Simulation summary

La2CuSbS5 (100) (#46), outermost layer a half-occupied layer of LaSbS, subsurface 2 S
functional: r2SCAN
offset of occupied surface levels above the VB edge: 0.13 eV
directionally averaged tensile surface stress: 0.9 N/m

ordered CdTe0.5Se0.5 (#26)
functional: HSE06
hole effective mass (harmonic mean over directions): 0.287 m_e